First-principles data

Calculations on cadmium gallate spinel with DFT (r2SCAN) yield a cell volume V of 639.0 Å³ and a number of atoms in the cell of 56.

Calculations on Nb₆SnSe in Pmma with DFT (r2SCAN) yield a cell volume V (Z = 2) of 305.0 Å³.

With CHGNet 0.3.0 (machine-learned potential), we obtain for AlBN2 in Pmc21 a cell volume V (Z = 2) of 65.25 Å³ and a volume per atom of 8.156 Å³.

With MACE-MPA-0 (machine-learned potential), we obtain for fcc strontium a cell volume V of 219.2 Å³ and a number of atoms in the cell of 4.

With DFT (r2SCAN), we obtain for BeCd₃S₄ in P4̄3m a cell volume V (Z = 1) of 177.1 Å³.

With SevenNet-l3i5 (machine-learned potential), we obtain for perovskite-type LaRh₃B a cell volume V (Z = 1) of 78.93 Å³.

With hybrid DFT (HSE06), we obtain for Ca3Ag2F8 in P2/m a cell volume V (Z = 1) of 242.8 Å³.

With DFT (LDA), we obtain for Cs₂H₄AsP in Imm2 a cell volume V of 320.3 Å³ and a number of atoms in the cell of 16.